## Ni₃V (P6₃/mmc, No. 194), constrained to the NbNi₃ lattice
MGGAC results
density of electronic states g(E) within roughly 0.2 eV on either side of the Fermi level: 0.845 states/eV per atom

## Zr₃S (P1, No. 1), neutral Zr vacancy (V_Zr) (13-fold site), periodic cell with 32 atoms
r2SCAN+D3(BJ)-ATM results
density of electronic states g(E) within roughly 0.4 eV on either side of the Fermi level: 0.764 states/eV per atom

## Al₃Cu₂FeZrSc₂ (Amm2, No. 38)
r²SCAN results
modulus of the zirconium nuclear quadrupole coupling e²Qq/h: 9.08 MHz
max. NQR freq. (Zr): 2.47 MHz
zz component of the Fe electric-field-gradient tensor in its principal axis system: -4.34 ×10²¹ V/m²
quadrupole asymmetry parameter for iron: 0.42
zz component of the Cu electric-field-gradient tensor in its principal axis system: -3.85 ×10²¹ V/m²
quadrupole asymmetry parameter for copper: 0.92

## YSc₅O₉ (P31m, No. 157)
HSE results
calculated smallest valence-to-conduction band gap at the same k-point: 5.228 eV

## MgTi4(PO4)6 (R-3), electrons
r2SCAN + spin-orbit coupling results
remark: The electrons are so heavy that they may hop rather than move in bands, which the calculation assumes
Seebeck coefficient S at T = 300 K and doping concentration 1e+18 cm⁻³: -763 μV K⁻¹
Seebeck coefficient S at T = 300 K and doping concentration 1e+19 cm⁻³: -565 μV K⁻¹
Seebeck coefficient S at T = 300 K and doping concentration 1e+20 cm⁻³: -366 μV K⁻¹
Seebeck coefficient S at T = 300 K and doping concentration 1e+21 cm⁻³: -167 μV K⁻¹

## Na2HfTeO6 (P21/c)
HSE results
calculated E_gap: 4.86 eV

## AgTlK₂F₆ (P2₁/c, No. 14)
r²SCAN results
average Bader volume of K: 19.6 Å^3
average Bader volume of Tl: 15.2 Å^3
average Bader volume of Ag: 19.4 Å^3
average Bader volume of F: 16.3 Å^3

## Cu₃LaCa (Cmcm, No. 63)
r²SCAN results
volume per atom: 21.9 Å3/atom

## Np₂N₃ (Ia3̄, No. 206)
r²SCAN results
zz component of the N electric-field-gradient tensor in its principal axis system: 0.88 ×10²¹ V/m²
quadrupole asymmetry parameter for nitrogen: 0.59
modulus of the nitrogen nuclear quadrupole coupling e²Qq/h: 0.434 MHz
max. NQR freq. (N): 0.389 MHz

## α-V₂Zn₂O₇, Zn self-interstitial (Znᵢ), in the growth environment that most promotes this defect
r2SCAN with HSE06 band edges results
remark: further charges may be stable
E_form at the VBM (q = +2): -4.35 eV
E_form at the VBM (q = +1): -1.60 eV

## R-3 MgTiO3(0001) on P63/mmc K3As(0001)
r2SCAN+rVV10 with HSE06 band edges results
Ev(MgTiO₃) - Ev(K₃As): -4.09 eV
Ec(MgTiO₃) - Ec(K₃As): 0.45 eV

## Ho2Pd2Pb (P4/mbm)
r²SCAN results
K0: 93 GPa

## AlCu₃ (P6₃/mmc, No. 194), -1.5% (101̄0) biaxial strain
GGA-PBEsol results
volume per atom: 11.8 Å3/atom

## PtGd (Pnma, No. 62)
r²SCAN results
Gd 5d electron count per atom (filled states): 2.0
DOS-weighted average of E − EF over occupied Gd 5d states: -2.80 eV
Gd 4f electron count per atom (filled states): 7.1
DOS-weighted average of E − EF over occupied Gd 4f states: -5.32 eV
Pt 5d electron count per atom (filled states): 9.0
DOS-weighted average of E − EF over occupied Pt 5d states: -3.41 eV

## Ag₃Sb₄Te₈ (C2/m, No. 12)
r2SCAN+rVV10 results
lowest energy change on exchanging the positions of two dissimilar atoms: -0.46 eV

## SnAu₂BaS₄ (I222, No. 23)
r2SCAN+rVV10 results
energy above hull (E_hull): 24 meV/atom
cohesive energy per atom: 4.07 eV atom⁻¹
D_calc: 6.23 g/cm^3
ΔHf (incl. SOC): -0.856 eV atom⁻¹
measured: SnAu2BaS4 (orthorhombic, C2221): density 6.34 g/cm³ (calculated from lattice parameters)

## ZnBeGe₂As₄ (I4̄, No. 82), Be-on-Ge antisite (Be_Ge), crystallographic site 2b, atomic coordinates (0, 0, 0.5)
HSE results
remark: further charges may be stable
transition level ε(0/−) measured from the VBM: 0.03 eV
transition level ε(0/−) measured down from the CBM: 1.28 eV
transition level ε(−/2−) measured from the VBM: 0.10 eV
transition level ε(−/2−) measured down from the CBM: 1.20 eV

## β-Si₃N₄, defect pair of the H interstitial and P incorporated on the Si sublattice (Hᵢ–P_Si)
r²SCAN results
remark: some electrons of P_Si–H_i(-4) may be the host's own; P_Si–H_i(-4) may not be converged; some electrons of P_Si(-3) may be the host's own
binding energy of the complex for (P_Si-Hᵢ)⁴⁻ from P_Si³⁻ + Hᵢ⁻ (positive if bound): 0.12 eV

## V₄Si₄O₁₃ (P1̄, No. 2)
HSE results
calculated minimum direct band gap: 1.15 eV

## In₃Rh₂NiSc₃ (P6̄2m, No. 189)
r²SCAN results
In 5s electron count per atom (filled states): 1.2
DOS-weighted average of E − EF over occupied In 5s states: -5.94 eV
In 5p electron count per atom (filled states): 2.4
DOS-weighted average of E − EF over occupied In 5p states: -2.76 eV

## Rh₂ScGe₂ (I4/mmm, No. 139)
r²SCAN results
partial DOS of Sc 3d states at EF per eV and Sc atom: 0.93
partial DOS of Rh 4d states at EF per eV and Rh atom: 0.41
partial DOS of Ge 4s states at EF per eV and Ge atom: 0.023
partial DOS of Ge 4p states at EF per eV and Ge atom: 0.22

## X1-Lu₂SiO₅
r²SCAN results
Si–O nearest-neighbor distance: 1.61 Å
Lu–O nearest-neighbor distance: 2.17 Å

## Mn₃HfP₂ (C2/m, No. 12)
r²SCAN results
abs(m_spin) on Hf (SOC): 0.09 μ_B
net spin magnetisation including spin-orbit coupling: 3.10 μB per formula unit

## C13H6F5N (P-1)
r2SCAN+rVV10 shifted to the HSE06 gap results
long-wavelength index of refraction: 1.89
ε∞: 3.57
real part of the complex refractive index at 589 nm: 2.03
long-wavelength Δn: 0.793
birefringence at 589 nm: 1.048
photon energy at which the direct absorption coefficient reaches 1 μm⁻¹: 3.14 eV